Simulation summary

Within DFT (r2SCAN), Mo5Rh6Pd (#71) is found to have a L* value of 86, a colour parameter a* of 1, a CIELAB b* of 1 and a chroma in the CIE L*a*b* colour space of 1.
Within DFT (r2SCAN), SrMg11Pt (#12) is found to have a L* value of 90, a colour parameter a* of 0.00, a CIELAB b* of 1 and a chroma in the CIE L*a*b* colour space of 1.
BaRuIn3 (#221) was studied in DFT (r2SCAN), where its L* value equals 74, its colour parameter a* equals 0.00, its CIELAB b* equals 3 and its chroma in the CIE L*a*b* colour space equals 3.
Pt3Si (#11) was studied in DFT (r2SCAN), where its L* value equals 79, its colour parameter a* equals 1, its CIELAB b* equals 6 and its chroma in the CIE L*a*b* colour space equals 6.